Computed values

compound	symmetry	case	functional	remark	result
Ca4HgSn2	R-3m	-	r2SCAN meta-GGA	-	V_zz(Sn) 1.31 ×10²¹ V/m²; EFG asymmetry (Sn) 0.00
alpha-TeO2	-	Br_O center, 1 of 16 replaced	r2SCAN meta-GGA	-	c 8.234 Å; average distance from the dopant site to its 2 nearest neighbors 2.841 Å; atomic volume change ΔΩ/Ω_0 12.57 %
orthorhombic Mo3Ge4Si2	C222, no. 21	-	HSE06 hybrid DFT	-	calculated smallest direct gap 0.797 eV; directionally averaged hole effective mass (harmonic mean) 0.470 m_0
KTl3(SeO3)2	C2/m	-	r2SCAN shifted to the HSE06 gap	-	n at 589 nm along the indicatrix axis 5° from the crystallographic c axis 2.06; index of refraction at 589 nm approximately perpendicular to the bc-plane 2.14; refractive index at 589 nm for light polarized along b 2.17
tetragonal CrPt12Sn3	P4/mmm, no. 123	-	r2SCAN meta-GGA	-	plasma energy 2.33 eV; RMS Fermi velocity 2.06 ×10⁵ m/s; ρ·λ 22.5 ×10⁻¹⁶ Ω m²; lowest free-carrier plasma energy 1.46 eV; maximum plasma frequency 2.66 eV; resistivity × MFP along the best axis 17.4 ×10⁻¹⁶ Ω m²
BaCuTaS4	P21/m	-	r2SCAN with spin–orbit coupling	-	spin splitting ΔE_VB 0.00 meV; valence-band linear Rashba/Dresselhaus spin-splitting coefficient 0.00 eV Å; conduction-band spin splitting 0.00 meV; conduction-band spin-splitting coefficient α 0.00 eV Å
Pr3CuSi2	Pnma	(101) surface	RPBE	-	adsorption energy of atomic nitrogen at the GGA-RPBE level -1.77 eV
cubic gold(111)/cubic cesium bromide (110) stack	-	-	r2SCAN+rVV10	this method failed a lab check: work of separation	work of separation W_sep 0.454 J/m^2
cubic ordered Ga0.25Al0.75As	P-43m, no. 215	Al_i center	HSE06 hybrid DFT	further charges may be stable	(1+/0) thermodynamic transition level above the valence band edge 1.88 eV; (1+/0) thermodynamic transition level below the conduction band edge 0.02 eV
orthorhombic ordered YAs0.25P0.75	Cmmm, no. 65	-	r2SCAN meta-GGA	-	elastic tensor component C44 50.1 GPa; elastic tensor component C55 86.3 GPa; elastic tensor component C66 50.1 GPa
CuZn(110) on alumina(01−12) (corundum type)	-	-	r2SCAN+rVV10	-	interface distance d_int 2.16 Å
cubic BAs	F-43m, no. 216	H_i–Si_As complex	r2SCAN meta-GGA	-	(0/2-) thermodynamic transition level above the valence band edge 1.51 eV
1T-NbTe2	-	pressurized to 1 GPa	HSE06+D3(BJ)	-	minimum optical phonon frequency ω_min at the Γ point (imaginary modes negative) 124.4 cm⁻¹
tetragonal MgIr2Sn	P4/mmm, no. 123	-	r2SCAN meta-GGA	-	absorptive part of the interband relative permittivity at 3 eV 12; absorptive part of the interband relative permittivity at 5 eV 8.1
CsCrSnF6	Cm	-	r2SCAN+U	-	Cr–F nearest-neighbor distance 1.85 Å; Sn–F nearest-neighbor distance 2.21 Å; Cs–F nearest-neighbor distance 2.97 Å
tetragonal SrNi2Ga2	I4/mmm, no. 139	in the SrNi2Si2 lattice	r2SCAN+rVV10	-	density of states N(E) averaged over approximately E_F ± 0.2 eV 0.687 states/eV per atom
monoclinic ScMo2O7F	P2/c, no. 13	p-type transport	HSE06 with spin–orbit coupling	-	Seebeck coefficient S at T = 900 K and doping concentration 1e+18 cm⁻³ 784 μV/K; Seebeck coefficient S at T = 900 K and doping concentration 1e+19 cm⁻³ 586 μV/K; Seebeck coefficient S at T = 900 K and doping concentration 1e+20 cm⁻³ 389 μV/K; Seebeck coefficient S at T = 900 K and doping concentration 1e+21 cm⁻³ 199 μV/K
trigonal Ru2TaNbN4	P3m1, no. 156	in the Ti2TaNbN4 lattice	r2SCAN meta-GGA	-	nearest-neighbor distance averaged over all atoms 1.956 Å; average distance from the Ru site to its 4 nearest neighbors 1.981 Å
monoclinic La2RuAgZn	P2_1/m, no. 11	-	r2SCAN meta-GGA	-	absorptive part of the interband relative permittivity at 0.5 eV 71; absorptive part of the interband relative permittivity at 0.75 eV 49; absorptive part of the interband relative permittivity at 1 eV 37; absorptive part of the interband relative permittivity at 1.25 eV 30; absorptive part of the interband relative permittivity at 1.5 eV 26; absorptive part of the interband relative permittivity at 2 eV 22
orthorhombic NiFe2O4	Ima2, no. 46	-	r2SCAN+U	-	cell volume per atom 10.8 Å³/atom
monoclinic Mg2NiTa2O8	C2/c, no. 15	600 K	r2SCAN+U	-	median MFP of heat-carrying phonons 17 nm; thermal-conductivity-weighted median phonon group velocity 2.8 km s⁻¹; median lifetime of heat-carrying phonons 5.9 ps
LiCaBi	Pnma	-	r2SCAN+rVV10	-	Ca quadrupolar coupling constant C_Q (absolute value) 0.902 MHz; highest-frequency Ca NQR line 0.191 MHz; V_zz(Bi) 11.1 ×10²¹ V/m²; EFG asymmetry (Bi) 0.12; Bi quadrupolar coupling constant C_Q (absolute value) 114 MHz; highest-frequency Bi NQR line 18.9 MHz
α-PbO2-type MgF2	-	p-type transport	r2SCAN with spin–orbit coupling	The holes are so heavy that they may hop rather than move in bands, which the calculation assumes	Seebeck coefficient S at T = 300 K and doping concentration 1e+18 cm⁻³ 823 μV/K; Seebeck coefficient S at T = 300 K and doping concentration 1e+19 cm⁻³ 625 μV/K; Seebeck coefficient S at T = 300 K and doping concentration 1e+20 cm⁻³ 429 μV/K; Seebeck coefficient S at T = 300 K and doping concentration 1e+21 cm⁻³ 246 μV/K
tetragonal CaZnAgSi2	I-4m2, no. 119	-	DFT (PBEsol)	-	B_0 85 GPa